First-principles data

formula & symmetry & case & functional & result \\
\hline
monoclinic AgSnSb$_{2}$Te$_{4}$ & P2/m & - & r2SCAN+rVV10 & average Bader charge of Ag 0.17 e; average Bader charge of Sn 0.59 e; average Bader charge of Sb 0.47 e; average Bader charge of Te -0.42 e \\
tetragonal ZnTaNi$_{2}$ & P4/mmm & - & r2SCAN+rVV10 & near-Fermi-level density of states (DOS, window half-width ≈ 0.2 eV) 0.572 states/eV per atom; Fermi-surface average of v$_{F}$ 4.350 10⁵ m/s \\
Cs2SiSe4 & C2/m & - & r2SCAN+rVV10 & bulk modulus 17 GPa \\
monoclinic Co$_{2}$Ge$_{3}$O$_{8}$ (110) surface & C2/m & 14.7 Å film & DFT (PBEsol) & surface EA 5.44 eV \\
monoclinic Cs$_{3}$PaCl$_{7}$ & Cm & - & r2SCAN+rVV10 & total magnetic moment per atom 0.09 μ_B/atom \\
rhombohedral TlYTe$_{2}$ & R-3m & carriers: electrons & full matrix elements in PBEsol, on HSE06's bands & mobility of electrons from a full-matrix-element calculation 36 cm2/V·s \\
SrGa3Al & I4mm & - & r2SCAN meta-GGA & closest Ga–Al contact distance 2.55 angstrom; closest Sr–Ga contact distance 3.37 angstrom \\
orthorhombic LaAu & Pnma & - & r2SCAN meta-GGA & average atomic basin volume of lanthanum from Bader analysis 24.0 Å3; average atomic basin volume of gold from Bader analysis 31.3 Å3 \\
trigonal La$_{2}$Pd$_{4}$GaAl & P-3m1 & - & r2SCAN meta-GGA & PDOS(E$_{F}$) of lanthanum 5d orbitals per eV per atom of La 0.60; PDOS(E$_{F}$) of lanthanum 4f orbitals per eV per atom of La 0.087; PDOS(E$_{F}$) of palladium 4d orbitals per eV per atom of Pd 0.16; PDOS(E$_{F}$) of gallium 4s orbitals per eV per atom of Ga 0.045; PDOS(E$_{F}$) of gallium 4p orbitals per eV per atom of Ga 0.62; PDOS(E$_{F}$) of aluminum 3p orbitals per eV per atom of Al 0.65 \\
orthorhombic Pb$_{3}$MnCl$_{8}$ & C222 & - & r2SCAN+U+rVV10 & total magnetic moment per atom 0.42 μ_B/atom \\
Pd14Ag4Hg16Cd15S10 & P-4m2 & - & HSE06 hybrid DFT & calculated E$_{g}$ 0.00 eV \\
BaSr3Cl4Br4 & I4mm & - & WC & calculated E$_{g}$ 4.20 eV \\
triclinic K$_{4}$CrO$_{4}$ & P-1 & - & r2SCAN+U & m*$_{DOS}$ (electrons) 0.76 mₑ; effective density of states in the conduction band at 300 K 1.7e+19 per cm³; energy of the next same-spin conduction band above the lowest conduction band 0.51 eV; spin splitting between the conduction band edges 0.05 eV; effective mass of holes 12 mₑ; hole density-of-states effective mass 8.4 mₑ \\
rhombohedral Tl$_{2}$BaSe$_{2}$ & R-3m & - & r2SCAN meta-GGA & average volume per atom 34.9 A^3/atom \\
Sr2Pt4ZnSn3 & P-4m2 & - & r2SCAN meta-GGA & Re ε$_{r}$ at 633 nm wavelength -4.7; imaginary permittivity ε″ at 633 nm 11 \\
tetragonal BaCdPt$_{2}$Ga & I-4m2 & - & HSE06 hybrid DFT & lowest zone-centre optic mode frequency (negative when imaginary) 57.57 cm⁻¹ \\